Calculated properties

Task: estimate the r²SCAN result for a (10-14)-oriented rocksaline MgMoN2 surface.
Answer: surface energy 2.86 J/m²